Computed values

r²SCAN gives LaCuO4B (#174) a largest atomic moment of 0.58 μB, a magnetisation of 0.00 T and a lead of parallel spins over the best other order of -153 meV per magnetic atom.
r²SCAN gives Nb2Y3Si3 (#193) (remark: the magnetic order is undecided) a largest atomic moment of 0.03 μB, a magnetisation of 0.02 T and a size of the spin polarisation at Fermi level of 15 %.